Simulation summary

interface of In0.5Al0.125Ga0.375Sb with InAsSb (Sb content 43.75%), (001) orientation, at the in-plane lattice constant of In0.25Al0.75Sb; HSE06 + spin-orbit coupling (remark: a layer has next to no gap); electron barrier from the first layer into the second -0.635 eV; hole barrier from the first layer into the second 0.237 eV; calculated first layer's gap 0.428 eV; calculated second layer's gap 0.0302 eV
Al0.6875Ga0.3125Sb/Al0.0625Ga0.9375Sb on In0.0625Ga0.9375Sb(001); HSE06 + spin-orbit coupling; electron barrier from the first layer into the second -0.474 eV; hole barrier from the first layer into the second -0.300 eV; calculated first layer's gap 1.365 eV; calculated second layer's gap 0.591 eV
interface of Ba0.5Pb0.5SnO3 with SrZrO3, (001) orientation, at the in-plane lattice constant of Ba0.5Pb0.5SnO3; a dielectric-dependent hybrid + spin-orbit coupling (remark: this method failed a lab check: barrier for electrons); electron barrier from the first layer into the second 2.530 eV
In0.5Al0.5As0.5Sb0.5/GaSb on GaSb(110); HSE06 + spin-orbit coupling; electron barrier from the first layer into the second 0.079 eV; hole barrier from the first layer into the second -0.510 eV; calculated first layer's gap 1.025 eV; calculated second layer's gap 0.593 eV
interface of HgZnTe (Hg content 12.5%) with In0.9375Ga0.0625P0.625Sb0.375, (110) orientation, at the in-plane lattice constant of GaSb; HSE06 + spin-orbit coupling (remark: this method failed a lab check: barrier for electrons); electron barrier from the first layer into the second -0.923 eV
interface of InAlAs (In content 25%) with AlAs, (001) orientation, at the in-plane lattice constant of GaAs; HSE06 + spin-orbit coupling; electron barrier from the first layer into the second -0.071 eV; hole barrier from the first layer into the second 0.251 eV; calculated first layer's gap 1.791 eV; calculated second layer's gap 1.971 eV
interface of LaGaO3 with PbZr0.5Ge0.5O3, (001) orientation, at the in-plane lattice constant of PbZr0.5Ge0.5O3; a dielectric-dependent hybrid + spin-orbit coupling (remark: this method failed a lab check: barrier for electrons); electron barrier from the first layer into the second -1.269 eV
In0.8125Al0.1875P/InAs0.625P0.375 on InP(001); HSE06 + spin-orbit coupling; electron barrier from the first layer into the second -0.548 eV; hole barrier from the first layer into the second -0.431 eV; calculated first layer's gap 1.676 eV; calculated second layer's gap 0.697 eV